| formula | symmetry | system | functional | scalar surface stress ½ Tr f (positive if tensile) [N/m] |
|---|---|---|---|---|
| Al$_2$MnNi$_3$(10-10) surface | No. 164 | top layer NiAl, then MnNi | DFT-r2SCAN | 2.5 |
| Te | R-3 | (11-20) surface, ending in Te over Te and Te | r2SCAN+rVV10 | 0.1 |
| Co$_5$Ni$_2$(100) surface | No. 12 | top layer a half-occupied layer of Co, then Ni, Co and Co | DFT-r2SCAN | 2.1 |
| Ba$_3$P$_4$Zn$_2$(010) surface | No. 12 | top layer Ba3P4Zn2, then Ba3P4Zn2 | r2SCAN+rVV10 | 0.4 |
| Zr6MnTe2 | P-62m | (10-10) surface, ending in Zr over Te | DFT-r2SCAN | 0.4 |
| BaSi (barium monosilicide) | No. 63 | (010)-oriented surface, top layer Ba, then Si | DFT-r2SCAN | 0.8 |